{"compound": "TiMnAu4", "space_group": "No. 123", "method": "DFT (r2SCAN)", "Ti atomic magnetic moment μ(Ti) [μ_B]": -0.72, "Mn atomic magnetic moment μ(Mn) [μ_B]": 4.20}